First-principles data

a-C57H43 (density 1.825 g/cm³) by r2SCAN+rVV10 (remark: a learned potential made the glass) => pressure (p) 7.4 GPa
a-Si5B53C26H16 (density 2.004 g/cm³) by r2SCAN+rVV10 (remark: a learned potential made the glass) => pressure (p) -3.5 GPa
a-Si67N17H16 (density 2.361 g/cm³) by r2SCAN+rVV10 (remark: a learned potential made the glass) => pressure (p) 1.5 GPa